AgVO2(IO3)2 (Pccn) by B3LYP (remark: it relaxed far from the starting structure) -> calculated least direct gap 3.34 eV
CrGeVO6 (P42nm) by DFT-HSE06 -> calculated least direct gap 2.05 eV
KCd4AsP2 (R-3m) by r²SCAN+rVV10 -> calculated least direct gap 0.28 eV
V5S8 (C2/m) by GW (G0W0@HSE06) -> calculated least direct gap 1.07 eV, calculated band gap with spin-orbit coupling 0.95 eV, quasiparticle weight at valence top 0.72, quasiparticle weight at conduction bottom 0.71
C40H28MnN2O6 (P-1) by DFT-HSE06 -> calculated least direct gap 2.11 eV
Pb2Mn(BO3)2 (C2/m) by DFT-HSE06 -> calculated least direct gap 3.05 eV, calculated band gap with spin-orbit coupling 2.71 eV
Er2GeCl2 (P-3m1) by DFT-HSE06 (remark: 4f levels left out) -> calculated least direct gap 0.94 eV
ZrSe2IBr (P-1) by DFT-HSE06 -> calculated least direct gap 2.02 eV, calculated band gap with spin-orbit coupling 1.88 eV, calculated least direct gap with spin-orbit coupling 1.96 eV